Task: estimate the DFT (r2SCAN) result for hexagonal Hf1 Zr2 in P$\bar{6}$m2.
Answer: energy of formation 0.03 eV per atom

Task: estimate the r2SCAN+rVV10 result for Cs3Hg2Cl2F5 in I4/mmm.
Answer: energy of formation -2.18 eV per atom

Q: What does TPSS give for trigonal Ge1 Hf1 S6 Zr1 in P3m1 (remark: doubtful: it includes the strain energy of another functional's geometry)?
A: The energy of formation is -1.12 eV per atom.

Task: estimate the DFT (r2SCAN) result for monoclinic Ba4 Eu1 O12 Pd3 in C2/m.
Answer: energy of formation -1.95 eV per atom

Task: estimate the DFT (PBEsol) result for gamma′-Ni$_4$N.
Answer: energy of formation 0.04 eV per atom

Task: estimate the hybrid DFT (HSE06) result for ZnSiP2 in R3m (remark: doubtful: it includes the strain energy of another functional's geometry).
Answer: energy of formation -0.23 eV per atom
Measurements on ZnSiP2 (I-42d) find a formation enthalpy of -123.9 kJ/mol, or -0.321 eV/atom.

Q: What does DFT (r2SCAN) give for Eu3P3N7 in P2/c?
A: The energy of formation is -1.15 eV per atom.

Task: estimate the DFT (r2SCAN) result for rhombohedral Al4 Ge2 Pt1 Th1 in R$\bar{3}$m.
Answer: energy of formation -0.69 eV per atom

Q: What does DFT (PBEsol) give for tetragonal B1 Ga2 Lu1 Ru2 in P4/mmm?
A: The energy of formation is -0.55 eV per atom.

Q: What does DFT (r2SCAN) give for cubic Cu4 Mn1 Pd3 in Im$\bar{3}$m?
A: The energy of formation is -0.15 eV per atom.

Task: estimate the SOGGA result for cubic Lu2 Se4 Sr1 in Fd$\bar{3}$m.
Answer: energy of formation -1.73 eV per atom

Q: What does DFT (r2SCAN) give for orthorhombic ordered Cu$_3$Sn$_{0.5}$Ge$_{0.5}$ in Pmm2?
A: The energy of formation is 0.04 eV per atom.

Task: estimate the MS-B86bl result for monoclinic As1 Mg1 Sb1 Sn1 in Cc (remark: doubtful: it includes the strain energy of another functional's geometry).
Answer: energy of formation -0.22 eV per atom

Task: estimate the r2SCAN+rVV10 result for monoclinic Bi2 I9 Tl3 in P2$_1$/c.
Answer: energy of formation -0.61 eV per atom

Q: What does DFT (r2SCAN) give for tetragonal Mg1 Pt2 Sb2 Ti1 in I$\bar{4}$2d?
A: The energy of formation is -0.91 eV per atom.

Q: What does DFT (r2SCAN) give for LaMnSiN in P4/nmm?
A: The energy of formation is -1.02 eV per atom.

Q: What does DFT (r2SCAN) give for monoclinic Ga1 La2 Sc1 in P2$_1$/m?
A: The energy of formation is -0.35 eV per atom.

Task: estimate the WC result for orthorhombic Hf1 Nb2 Rh6 Zn3 in Immm (remark: doubtful: it includes the strain energy of another functional's geometry).
Answer: energy of formation -0.62 eV per atom

Q: What does r2SCAN+rVV10 give for tetragonal Au1 Ga1 Sr4 in P4/mmm?
A: The energy of formation is -0.41 eV per atom.

Task: estimate the r2SCAN+rVV10 result for orthorhombic Ag1 Rb1 Te2 Zn1 in Cmme.
Answer: energy of formation -0.61 eV per atom

Q: What does r2SCAN+rVV10 give for triclinic Bi2 Cl8 Te7 in P$\bar{1}$?
A: The energy of formation is -0.71 eV per atom.

Task: estimate the DFT (r2SCAN) result for KAcGe in Pnma.
Answer: energy of formation -0.46 eV per atom

Q: What does r2SCAN+D3(BJ) give for SrMgZnGa2 in I-4m2?
A: The energy of formation is -0.40 eV per atom.

Q: What does DFT (r2SCAN) give for orthorhombic Cu2 S2 Se2 Si1 Zn1 in Fmm2?
A: The energy of formation is -0.58 eV per atom.